1. La6GeSe5 in C2/m: r2SCAN+rVV10 distance to the convex hull 0.0 meV/atom, cohesion energy 5.69 eV/atom, total density of states (TDOS) at EF 0.44 per eV per atom, γ_band 12.5 mJ/(mol K²), crystallographic density Dx 6.29 g cm⁻³
2. HfTiCSe in P-6m2: DFT (r2SCAN) distance to the convex hull 15 meV/atom, cohesion energy 6.55 eV/atom, total density of states (TDOS) at EF 0.23 per eV per atom, γ_band 2.16 mJ/(mol K²), crystallographic density Dx 8.97 g cm⁻³, SOC-corrected formation energy -1.246 eV/atom